Simulation summary

We ran r2SCAN+rVV10 on Ca₄SnS₅ in I4/mmm, No. 139 and found that its enthalpy of formation is -2.07 eV atom⁻¹.

When the (1 0 0) surface plane of UPd₅Al₂ in I4/mmm, No. 139 is calculated with r2SCAN, the WF is 4.16 eV.

We ran r2SCAN on Li₃Ir₂Ga₃ in R3m, No. 160 and found that its optical reflectivity R at 450 nm is 54 %, its optical reflectivity R at 550 nm is 58 %, its optical reflectivity R at 633 nm is 65 % and its optical reflectivity R at 650 nm is 67 %.

We ran optB88-vdW on Zr₄In₂AlGa in Cmmm, No. 65 and found that its electronic density of states near the Fermi level (within about 0.4 eV) is 0.687 states/eV per atom.

We ran r2SCAN on In₂RhS₄ in Imma, No. 74 and found that its elastic constant C11 is 122 GPa, its elastic constant C12 is 49.6 GPa, its elastic constant C13 is 60.1 GPa, its elastic constant C22 is 122 GPa, its elastic constant C23 is 64.4 GPa and its elastic constant C33 is 92.8 GPa.

We ran r2SCAN on LiNbO3-type ZnSnO₃ in R3c, No. 161 and found that its temperature derivative of the valence band maximum energy at 300 K without thermal expansion is 0.43 meV/K, its VBM ZPR (fixed lattice) is 266 meV and its VB edge energy shift ΔE_v at 300 K excluding lattice expansion is 338 meV.

When the (1 0 0) surface plane of In₂Ga₂S₅Se in C2, No. 5 (9.3 Å slab) is calculated with PBEsol (remark: doubtful: the cells may differ in a second way, such as a distortion that only some of them made, so their differences needn't come from the stated change), the surface ionization potential (IP) is 6.09 eV.

We ran r2SCAN+rVV10 on the NdZn (111) (Pm3̄m)/BaMg₂P₂ (0001) (P3̄m1) interface (remark: this method failed a lab check: work of separation) and found that its ideal work of separation is 1.32 J/m2.

When C4H4Li2O6 in P21/c is calculated with r2SCAN+rVV10, the n(H 1s) per atom summed over filled states is 0.5, the DOS-weighted average of E − E_VBM over occupied H 1s states is -5.76 eV, the n(C 2p) per atom summed over filled states is 2.2, the DOS-weighted average of E − E_VBM over occupied C 2p states is -5.67 eV, the n(O 2p) per atom summed over filled states is 4.8 and the DOS-weighted average of E − E_VBM over occupied O 2p states is -3.27 eV.

When the In (110) (I4/mmm)/LaP (100) (Fm3̄m) interface is calculated with r2SCAN+rVV10, the minimum distance across the interface d_min is 2.59 angstrom and the interface dipole Δ is 0.629 eV.

We ran r2SCAN+rVV10 with HSE06 band edges on Cs₂ZrCl₆ (111) (Fm3̄m) grown on SnS₂ (0001) (P3̄m1) and found that its valence band step from the substrate to the film is -0.489 eV and its conduction band step from the substrate to the film is 2.15 eV.

When the Cu₃PSe₄ (010) (Pmn2₁)/ZnS (101̄0) (P6₃mc) [4H polytype] interface is calculated with r2SCAN+rVV10, the ideal work of separation is 0.56 J/m2, the minimum distance across the interface d_min is 2.26 angstrom and the interface dipole Δ is -0.21 eV.

We ran PBEsol on Sc₂Al₃N₅ in Imm2, No. 44 and found that its lowest Γ-point phonon frequency excluding acoustic modes (imaginary reported as negative) is 153.2 cm^-1, its average ε_∞ is 5.777 and its orientationally averaged refractive index in the long-wavelength limit is 2.404.

We ran r2SCAN on NiZn₂ in P4/mmm, No. 123 and found that its reflectance trough wavelength is 440 nm and its dip reflectance is 38 %.

We ran r2SCAN on SrMg₂Ag₉ in R3̄m, No. 166 and found that its Sr 4d projected DOS at the Fermi level (states/eV per Sr atom) is 0.37 and its Ag 4d projected DOS at the Fermi level (states/eV per Ag atom) is 0.028.

We ran r2SCAN on Ca12MgAg5 in Immm and found that its nearest-neighbour Ag–Ag distance is 2.83 angstrom, its NN Ca–Ag separation is 3.04 angstrom and its NN Ca–Mg separation is 3.60 angstrom.